Calculated properties

Formula  Symmetry  System  Theory  Remark  Result
Zr2InBi2  P4/mbm  -  r2SCAN+rVV10  -  R at λ = 450 nm 51 %; R at λ = 550 nm 48 %; R at λ = 633 nm 53 %; R at λ = 650 nm 53 %
rhombohedral Bi3Se4(0001)/hexagonal Ta2GaC(0001) interface  -  -  r2SCAN+rVV10  -  minimum atom–atom distance between film and substrate 2.40 Å
Y2Te4O11  C2/c  -  DFT-r2SCAN  -  maximum polar LO phonon wavenumber 817 cm^-1
GaZr3N2  P63/mmc  -  DFT-r2SCAN  -  median phonon energy weighted by contribution to the resistivity at 77 K 19 meV
Ni2SbTe2  P63/mmc  -  r2SCAN+rVV10  -  Ni 3d partial density of states at the Fermi level per eV per Ni atom 0.41; Sb 5s partial density of states at the Fermi level per eV per Sb atom 0.044; Sb 5p partial density of states at the Fermi level per eV per Sb atom 0.16; Te 5s partial density of states at the Fermi level per eV per Te atom 0.012; Te 5p partial density of states at the Fermi level per eV per Te atom 0.50
Mg2Cd3Se3Te2  R3m  -  mTASK  -  CBM effective mass 0.20 m_e
KSn2  P63/mmc  -  DFT-r2SCAN  -  density of states at the Fermi energy 0.39 per eV per atom
α-MnBi  -  (0001) surface plane, outermost layer half a plane of Mn, subsurface Bi  DFT-r2SCAN  -  magnetization integrated within the sphere around each topmost Mn atom 4.34 Bohr magnetons
Rb2LaNb2O7Cl  P4/mmm  -  DFT-r2SCAN  -  total magnetic moment per atom 0.00 μ_B/atom
amorphous 44.9Ta2O5-24.6HfO2-15.9GeO2-14.5SiO2 (mol%)  -  -  r2SCAN+rVV10  a learned potential made the glass  ε∞ 3.84; static permittivity εs 14.1
Fe4AlGeO8  P213  -  DFT-HSE06  -  calculated Eg 1.83 eV
Y2Ag2Se3S  Cm  -  DFT-r2SCAN  signs depend on the cell's orientation  SHG tensor component d33 10.4 pm/V; SHG tensor component d11 -9.38 pm/V; SHG tensor component d13 4.77 pm/V; SHG tensor component d31 3.86 pm/V; SHG tensor component d12 -3.06 pm/V; SHG tensor component d32 -1.79 pm/V
Fe3B  I-42m  -  DFT-r2SCAN  -  total magnetic moment per atom 1.80 μ_B/atom
C7H2BrF4NO  P-1  -  r2SCAN+rVV10  -  electron effective mass me* at 6° from a 2.2 m_e; me* at 15° from the ab-plane normal 16 m_e; effective electron mass along a direction 14° from [010] 18 m_e
BiInSn2Te5  Cmc21  -  r2SCAN+rVV10  -  cell volume per atom 33.8 A^3/atom
Cr2HfS4  C2/m  -  DFT-r2SCAN  metallic, and in good metals electrons carry most of the heat  ratio of bulk modulus to shear modulus 1.96; vl 4.86 km/s; transverse speed of sound 2.68 km/s; Debye velocity 2.98 km/s; θ_Debye 336 K; minimum lattice contribution to the thermal conductivity 0.81 W/mK
W3NiP4  Pm  -  DFT-r2SCAN  -  single-crystal elastic constant C44 96.9 GPa; single-crystal elastic constant C55 105 GPa; single-crystal elastic constant C66 146 GPa; single-crystal elastic constant C15 7.1 GPa; single-crystal elastic constant C25 -6.1 GPa; single-crystal elastic constant C35 -5.0 GPa
KFe2PdBr8  Cm  -  r2SCAN+U+rVV10 shifted to the HSE06 gap  -  calculated energy difference ΔE (absorption onset minus band gap) 0.04 eV; photon energy hν at the 10 per micron onset of direct absorption 1.79 eV; α_direct at λ = 589 nm 12 per μm; η_max of an ideal 0.5 μm thick solar cell (direct transitions only) 30.9 %
2-MnP4  P-1  -  r2SCAN+SOC  The undoped crystal's own electrons and holes change the coefficient by 10 μV/K or more up to 10¹⁸ per cm³ at 600 K and up to 10²⁰ at 900 K, and the second set's often at heavier doping and lower temperature too. Those values, of which some even have their sign reversed, hang on the gap, and on giving electrons and holes the same relaxation time. r2SCAN usually makes a gap too narrow. HSE06 gives these bands a gap of 1.52 eV  electrical conductivity per relaxation time σ/τ of the undoped material at room temperature 1.1e-05 ×10¹⁸ per Ω m s; electrical conductivity per relaxation time σ/τ of the undoped material at 600 K 0.019 ×10¹⁸ per Ω m s; electrical conductivity per relaxation time σ/τ of the undoped material at 900 K 0.31 ×10¹⁸ per Ω m s
Zr6CoCu  I4/mmm  -  DFT-r2SCAN  -  average spin moment per Co atom including induced moments 1.07 Bohr magnetons
LiAt·H2O  Pmma  -  r2SCAN+rVV10  -  electron effective mass parallel to the layers 0.30 m_e; m*_DOS (electrons) 0.27 m_e; NC (300 K) 3.5e+18 cm⁻³; energy separation to the next conduction band 0.51 eV; hole eff. mass 0.73 m_e; hole eff. mass (in-plane) 0.79 m_e
Zr4Se5  I4/m  -  DFT-r2SCAN  -  heat of formation -1.45 eV/atom
ScZrAl2  P4/mmm  -  DFT-r2SCAN  -  cell volume per atom 19.3 A^3/atom
FeRh2Ir5  I4/mmm  -  r2SCAN+SOC  -  magnetic anisotropy energy density 1.88 MJ/m³; MCA energy 1.3 meV per magnetic atom
TiIrGe  Pnma  -  DFT-r2SCAN  -  single-crystal elastic constant C44 73.4 GPa; single-crystal elastic constant C55 91.0 GPa; single-crystal elastic constant C66 84.0 GPa
Mg4SbBr5  I41/amd  -  DFT-HSE06  -  calculated minimum direct band gap 2.45 eV
C4H2N2O4  P21/c  -  rVV10  without LO-TO splitting  highest phonon wavenumber at q = 0 (without LO–TO splitting) 3178 cm^-1
TlPuO3  Fd-3m  -  DFT-r2SCAN  -  Pu local moment 2.87 Bohr magnetons; O local moment -0.11 Bohr magnetons
SrCuScTe2S  Cmcm  -  r2SCAN+SOC  The undoped crystal's own electrons and holes change the coefficient by 10 μV/K or more up to 10¹⁸ per cm³ at 600 K and up to 10¹⁹ at 900 K, and the second set's often at heavier doping and lower temperature too. Those values hang on the gap, and on giving electrons and holes the same relaxation time. r2SCAN usually makes a gap too narrow. HSE06 gives these bands a gap of 0.90 eV  intrinsic σ/τ along the a axis at room temperature 0.00026 ×10¹⁸ per Ω m s; intrinsic σ/τ along the a axis at 600 K 0.065 ×10¹⁸ per Ω m s; intrinsic σ/τ along the a axis at 900 K 0.55 ×10¹⁸ per Ω m s; b-axis electrical conductivity per relaxation time σ/τ of the undoped material at room temperature 0.00011 ×10¹⁸ per Ω m s; b-axis electrical conductivity per relaxation time σ/τ of the undoped material at 600 K 0.029 ×10¹⁸ per Ω m s; b-axis electrical conductivity per relaxation time σ/τ of the undoped material at 900 K 0.24 ×10¹⁸ per Ω m s
V12RhGa3  Pmmm  -  DFT-r2SCAN  -  unscreened plasma frequency 1.89 eV; rms band velocity at the Fermi level 1.29 ×10⁵ m/s; electrical resistivity times electron MFP 19.8 ×10⁻¹⁶ Ω m²; lowest Drude plasma frequency 1.82 eV; maximum plasma energy ħω_p 1.95 eV; ρλ along the most favorable axis 19.1 ×10⁻¹⁶ Ω m²
CoNiAs  Pnma  -  DFT-r2SCAN  -  mean imaginary part of the interband dielectric function from 800 to 2500 nm 38
Pd2Au8InSn  P-1  -0.75% isotropic strain within the (001) plane  DFT-PBEsol  -  electronic density of states near the Fermi level (within about 0.4 eV) 0.322 states/eV per atom; mean in-plane stress σ∥ (positive = tensile) -0.950 GPa